DFT results

Crystal  Space group  Theory  Result
rhombohedral NiF3  No. 167  PBE  conventional cell volume (hexagonal axes) 273.4 Å³; number of atoms in the cell 24
BiSbSe3  No. 160  PBEsol  conventional cell volume (hexagonal axes, 15 atoms) 384.7 Å³
BaAtF  No. 129  r2SCAN+rVV10  conventional cell volume (6 atoms) 181.0 Å³; volume per atom 30.17 Å³
HgZn5S6  No. 156  WC  conventional cell volume 242.0 Å³; number of atoms in the cell 12; volume per atom 20.17 Å³
BaCoRhGe2  No. 119  r²SCAN  conventional cell volume (10 atoms) 205.8 Å³
Ge2HfTiO8  No. 71  MACE-MPA-0 (machine-learned potential)  conventional cell volume 257.2 Å³; number of formula units Z 2
Ag2TaSbO6  No. 148  PBE  conventional cell volume (hexagonal axes) 370.1 Å³; number of formula units Z 3
Cd2Mg3ZnTe6  No. 1  PET-OMat-S (machine-learned potential)  conventional cell volume 410.9 Å³; number of atoms in the cell 12